Computed values

| compound | symmetry | theory | cohesive energy by diffusion Monte Carlo [eV per atom] |
|---|---|---|---|
| Mg3BN3 | P63/mmc | diffusion Monte Carlo on cohesion (with LDA's fixed nodes) | 4.63 |